DFT results

Q: What does HSE06+BSE give for RbSr2O6I (R-3, no. 148)?
A: The Eb (lowest direct exciton) is 1.762 eV and the n(589 nm) with excitonic effects is 1.869.